DFT results

r2SCAN with HSE06 band edges predicts that Ge on As's site in AuAsO4 (C2/c) (in equilibrium with the phases into which the crystal would decompose) (remark: further charges may be stable) has a defect formation enthalpy with the Fermi energy at midgap of 2.17 eV.